At the r2SCAN shifted to the HSE06 gap level, Li2PrIrH8 [P-3m1] (remark: 4f levels left out) shows an onset of direct absorption at 1 per μm of 2.91 eV, a computed onset above band gap of 0.34 eV, an onset of direct absorption at 10 per μm of 2.91 eV, a direct absorption at 589 nm of 0.00 per μm and an efficiency of an ideal solar cell 0.5 μm thick by direct absorption of 4.9 %.